DFT results

Al1 Ga2 N8 Nb3 in Pm by SevenNet-l3i5 (machine-learned potential) -> unit-cell volume 207.4 Å³, number of atoms in the cell 14
Ga7GeAs3S4 in R3m by r2SCAN+rVV10 -> unit-cell volume (hexagonal axes, 45 atoms) 1010 Å³, volume per atom 22.44 Å³
Pb3 S2 Se1 in I4/mmm by r2SCAN -> unit-cell volume (Z = 2) 328.7 Å³
Hg2 Se1 Te1 in R3m by Stillinger-Weber (force field) -> unit-cell volume (hexagonal axes) 370.1 Å³, number of formula units Z 3, volume per atom 30.84 Å³